Within r2SCAN, the (100) facet of cubic YMnAl4 (space group F-43m, No. 216) is found to have a surface formation energy of 1.09 J/m².
Within r2SCAN+rVV10, Se-Ge-As glass (34 at.% Ge and 29 at.% As, balance Se) (remark: a learned potential made the glass) is found to have a density ρ of 4.70 g/cm^3.
Within r2SCAN, monoclinic LaCdB5O10 (space group P2_1/c, No. 14) is found to have a bulk modulus B0 of 149 GPa.
tetragonal Pt2Cu5Ni (space group I4/mmm, No. 139) (-2% biaxial strain in the (100) plane) was studied in PBEsol, where its V/N equals 12.0 Å³/atom.
CaCuGeO4·H2O (space group P21/c) was studied in r2SCAN+U, where its theoretical bandgap equals 2.50 eV.
Within r2SCAN+rVV10, monoclinic C4H8Br2O2Zn (space group P2_1/c, No. 14) is found to have a me* at 9° from a of 0.91 m_0, a me* at 9° from the ab-plane normal of 1.2 m_0 and a me* along b of 1.5 m_0.
Within HSE06, monoclinic C9H3FMn2O6 (space group C2/c, No. 15) is found to have a theoretical lowest direct bandgap of 3.80 eV.
Within r2SCAN, monoclinic MoNiIr (space group P2_1/m, No. 11) is found to have a 44 component of the elastic stiffness tensor in Voigt notation of 106 GPa, a 55 component of the elastic stiffness tensor in Voigt notation of 147 GPa, a 66 component of the elastic stiffness tensor in Voigt notation of 90.3 GPa, a 15 component of the elastic stiffness tensor in Voigt notation of 0.6 GPa, a 25 component of the elastic stiffness tensor in Voigt notation of 6.0 GPa and a 35 component of the elastic stiffness tensor in Voigt notation of -6.3 GPa.
Within r2SCAN+rVV10, monoclinic MnTeSe4 (space group P2/m, No. 10) is found to have an E_exfol of 20.8 meV/Å^2, a per-atom exfoliation energy of 85 meV per atom, a work function W of the 2D sheet of 5.28 eV, a net magnetic moment of the monolayer of 3 μB per formula unit and a layer thickness between outermost atomic planes of 3.15 Å.
BaPbSn (space group P3m1) was studied in r2SCAN, where its barium 5p occupation number per atom equals 5.9, its mean energy of the filled barium 5p states measured from the valence band edge equals -14.37 eV, its lead 6s occupation number per atom equals 1.7, its mean energy of the filled lead 6s states measured from the valence band edge equals -8.88 eV, its lead 6p occupation number per atom equals 3.0 and its mean energy of the filled lead 6p states measured from the valence band edge equals -2.48 eV.
cubic K4Mg25 (space group I-43m, No. 217) was studied in r2SCAN, where its density ρ equals 1.64 g/cm^3, its decomposition energy (negative if stable) equals 161 meV per atom, its cohesive energy equals 1.43 eV atom⁻¹ and its N(EF) equals 0.46 per eV per atom.
Within r2SCAN, trigonal ordered Mg0.2Zn0.8S (space group P3m1, No. 156) is found to have a formation energy relative to the convex hull of 18 meV per atom, a cohesive energy of 3.34 eV atom⁻¹ and a density ρ of 3.67 g/cm^3.